Q: What does DFT (PBEsol) give for orthorhombic WSn$_3$O$_8$ (#71)?
A: The W–neighbour distance averaged over the 6 closest atoms is 1.988 Å.